{"compound": "Ta3Fe", "space_group": "#225", "method": "RPBE", "cell volume (Z = 4) [Å³]": 263.9}
{"compound": "BaCd2Sb2", "space_group": "#164", "method": "PET-OMAD-S (machine-learned potential)", "cell volume (Z = 1) [Å³]": 157.1}
{"compound": "MgNiCrO4", "space_group": "P4122", "method": "r²SCAN+U", "cell volume [Å³]": 287.8, "number of atoms in the cell": 28}
{"compound": "Cd2Hg2SeTe3", "space_group": "#156", "method": "r2SCAN", "cell volume [Å³]": 271.0, "number of atoms in the cell": 8}
{"compound": "V5Ru6Zn", "space_group": "Cmmm", "method": "PET-MAD-S 1.6 (machine-learned potential)", "cell volume [Å³]": 321.6, "number of atoms in the cell": 24, "volume per atom [Å³]": 13.40}
{"compound": "V3(PO4)2", "space_group": "P21/c", "method": "r²SCAN+U", "cell volume (Z = 2) [Å³]": 302.4}
{"compound": "ZnGa2PoTe3", "space_group": "#8", "method": "r2SCAN", "cell volume [Å³]": 438.4, "number of formula units Z": 2}
{"compound": "WC-type MoN", "space_group": "P-6m2", "method": "PBE", "cell volume (2 atoms) [Å³]": 20.47, "volume per atom [Å³]": 10.23}
{"compound": "Sn2InTaO6", "space_group": "#123", "method": "MS2", "cell volume [Å³]": 135.8, "number of formula units Z": 1}
{"compound": "BaNiSn3", "space_group": "#107", "method": "HSE06", "cell volume (10 atoms) [Å³]": 253.8, "volume per atom [Å³]": 25.38}
{"compound": "In3Al2N3As2", "space_group": "#8", "method": "PET-OMat-S (machine-learned potential)", "cell volume (Z = 2) [Å³]": 361.0}
{"compound": "Nb3Sb", "space_group": "Pm-3n", "method": "r2SCAN", "cell volume [Å³]": 147.0, "number of formula units Z": 2}
{"compound": "CaGaSiH", "space_group": "#156", "method": "LDA", "cell volume (4 atoms) [Å³]": 63.77}
{"compound": "BaSrCa4P4", "space_group": "#12", "method": "PET-OMat-S+D3(BJ) (machine-learned potential)", "cell volume [Å³]": 577.0, "number of formula units Z": 2}
{"compound": "Zr2CuPdAl2", "space_group": "#12", "method": "HSE06", "cell volume [Å³]": 201.4, "number of atoms in the cell": 12}
{"compound": "TlCdGeBr5", "space_group": "#15", "method": "r²SCAN+rVV10", "cell volume (32 atoms) [Å³]": 1055}